Simulation summary

r2SCAN meta-GGA gives GaAl2N2Sb (space group I-4m2) (on the lattice of GaAl2N2As) a ρλ figure of merit for c-axis transport of 87.71 10⁻¹⁶ Ω m².